Calculated properties

Ti6Mn5Pt [Immm] was studied in DFT-r2SCAN, where its magnetisation equals 0.17 T and its spin polarisation at Fermi level equals -74 %.

Within r²SCAN+rVV10, BiSb2 [Cm] (remark: metallic, and in good metals electrons carry most of the heat) is found to have a bulk over shear modulus of 1.69, a longitudinal sound speed of 2.95 km/s, a transverse sound speed of 1.70 km/s, a mean sound speed of 1.88 km/s, a Debye temperature of 176 K and a minimum lattice thermal conductivity of 0.35 W/(m K).

Within r²SCAN+U, Cs4UCl7 [C2/m] is found to have a net magnetic moment of 0.25 μB/atom.

Within DFT-r2SCAN, MgIn [Cm, #8] is found to have an interband ε2 (3 eV) of 4.5 and an interband ε2 (5 eV) of 0.96.